Calculated properties

When the lithium platinum arsenide Li7Pt2As3 (space group P-3m1) is calculated with DFT (r2SCAN), the density is 6.37 g/cm³, the cohesive energy is 3.26 eV/atom and the states at Fermi level is 0.28 per eV per atom.
We ran r²SCAN+rVV10 on PbHg2S2Br2 (space group I212121) and found that its density is 6.64 g/cm³, its energy above competing phases is 45 meV/atom and its cohesive energy is 2.50 eV/atom.
When the barium cobalt oxide BaCoO2 (space group P3_121) is calculated with r²SCAN+U, the density is 5.63 g/cm³ and the energy above competing phases is -2 meV/atom.
We ran r²SCAN+rVV10 on LiSiF5 (space group C2/c) and found that its density is 2.98 g/cm³, its energy above competing phases is 32 meV/atom and its cohesive energy is 4.94 eV/atom.
When the lanthanum nickel antimonide LaNiSb (space group P6_3/mmc) is calculated with r²SCAN+rVV10, the density is 7.52 g/cm³, the energy above competing phases is 45 meV/atom, the cohesive energy is 4.95 eV/atom and the states at Fermi level is 0.33 per eV per atom.
We ran DFT (r2SCAN) on MgCuAl2 (space group Cmcm) and found that its density is 3.62 g/cm³, its energy above competing phases is -31 meV/atom and its states at Fermi level is 0.27 per eV per atom.
We ran DFT (r2SCAN) on potassium tetrabromopalladate(II) (K2PdBr4) (space group P4/mmm) and found that its density is 3.51 g/cm³, its energy above competing phases is -27 meV/atom and its cohesive energy is 2.94 eV/atom. In experiments on K2PdBr4 (P4/mmm), the density is 3.559 g/cm³.
We ran r²SCAN+rVV10 on the lithium lanthanum germanide Li6LaGe2 (space group P-3m1) and found that its density is 3.05 g/cm³, its energy above competing phases is 45 meV/atom, its cohesive energy is 2.85 eV/atom and its states at Fermi level is 0.40 per eV per atom.
When Li2SeI6 (space group C2/m) is calculated with r²SCAN+rVV10, the density is 4.35 g/cm³, the energy above competing phases is 94 meV/atom and the cohesive energy is 2.13 eV/atom.
When intermetallic SrAuIn3 (space group I4mm) is calculated with DFT (r2SCAN), the density is 7.92 g/cm³, the energy above competing phases is -27 meV/atom, the cohesive energy is 3.05 eV/atom and the states at Fermi level is 0.38 per eV per atom.
We ran DFT (r2SCAN) on the lithium tin antimonide LiSnSb2 (space group R-3m) and found that its density is 6.07 g/cm³, its cohesive energy is 2.55 eV/atom and its states at Fermi level is 0.458 per eV per atom.
We ran r²SCAN+U on the sodium vanadium fluoride NaV2F5 (space group Imm2) and found that its density is 3.64 g/cm³ and its energy above competing phases is 48 meV/atom.
We ran r²SCAN+rVV10 on Ag2RbPS4 (space group I-42m) and found that its density is 4.20 g/cm³, its energy above competing phases is -15 meV/atom and its cohesive energy is 3.47 eV/atom.
We ran DFT (r2SCAN) on the lanthanum platinum silicide La5PtSi4 (space group Cmcm) and found that its density is 6.42 g/cm³, its energy above competing phases is 20 meV/atom, its cohesive energy is 5.29 eV/atom and its states at Fermi level is 0.56 per eV per atom.
When BaGe7P12 (space group R-3) is calculated with r²SCAN+rVV10, the density is 3.93 g/cm³, the energy above competing phases is -32 meV/atom and the cohesive energy is 3.89 eV/atom.
We ran r²SCAN+rVV10 on the cesium rubidium zirconium iodide CsRbZrI6 (space group P-4n2) and found that its density is 4.62 g/cm³ and its cohesive energy is 3.25 eV/atom.
When the cesium iron oxide Cs2FeO3 (space group C2/c) is calculated with r²SCAN+U, the density is 5.27 g/cm³ and the energy above competing phases is 53 meV/atom.
When the calcium nickel chloride CaNi2Cl6 (space group Fddd) is calculated with r²SCAN+U, the density is 3.05 g/cm³ and the energy above competing phases is 57 meV/atom.
When the rubidium mercury nickel chloride Rb2HgNiCl6 (space group Fm-3m) is calculated with r²SCAN+rVV10, the density is 4.22 g/cm³, the energy above competing phases is 40 meV/atom and the cohesive energy is 3.04 eV/atom.
We ran DFT (r2SCAN) on the lithium osmium oxide Li3OsO4 (space group I4/mmm) and found that its density is 6.71 g/cm³, its energy above competing phases is 83 meV/atom and its cohesive energy is 4.74 eV/atom.
We ran r²SCAN+rVV10 on CsAgBr3 (space group I4/mmm) and found that its density is 5.13 g/cm³, its cohesive energy is 2.78 eV/atom and its states at Fermi level is 0.216 per eV per atom.
When the barium zinc antimonide Ba2ZnSb2 (space group Ibam) is calculated with DFT (r2SCAN), the density is 5.36 g/cm³ and the cohesive energy is 3.21 eV/atom.
When ThAu2Ga2 (space group I4/mmm) is calculated with DFT-PBE, the density is 12.15 g/cm³, the energy above competing phases is 49 meV/atom, the cohesive energy is 4.08 eV/atom and the states at Fermi level is 0.50 per eV per atom.
When intermetallic EuAuGa3 (space group I4mm) is calculated with DFT (r2SCAN), the density is 9.09 g/cm³, the energy above competing phases is -23 meV/atom, the cohesive energy is 3.44 eV/atom and the states at Fermi level is 0.46 per eV per atom.
We ran r²SCAN+D4 on PH2F3 (space group Cmc2_1) and found that its density is 2.24 g/cm³.
We ran r²SCAN+U on the aluminum vanadium fluoride Al2VF9 (space group P-3m1) and found that its density is 3.04 g/cm³ and its energy above competing phases is 22 meV/atom.
When the cesium sodium chloride Cs4NaCl3 (space group Pm-3m) is calculated with r²SCAN+rVV10, the density is 2.91 g/cm³ and the cohesive energy is 2.59 eV/atom.
When BiCdO2I (space group I4mm) is calculated with DFT (r2SCAN), the density is 7.64 g/cm³ and the cohesive energy is 3.18 eV/atom.
When the potassium nickel fluoride KNiF2 (space group P4/mmm) is calculated with DFT (r2SCAN), the density is 3.81 g/cm³, the energy above competing phases is 338 meV/atom and the cohesive energy is 3.87 eV/atom.
We ran DFT (r2SCAN) on intermetallic SrPtIn (space group Pnma) and found that its density is 8.98 g/cm³, its energy above competing phases is -16 meV/atom, its cohesive energy is 4.17 eV/atom and its states at Fermi level is 0.48 per eV per atom.
We ran r²SCAN+rVV10 on YCCl (space group C2/m) and found that its density is 3.83 g/cm³, its energy above competing phases is 16 meV/atom, its cohesive energy is 6.00 eV/atom and its states at Fermi level is 0.23 per eV per atom.
We ran DFT (r2SCAN) on LuCuSi (space group P63/mmc) and found that its density is 8.50 g/cm³, its cohesive energy is 4.98 eV/atom and its states at Fermi level is 0.34 per eV per atom.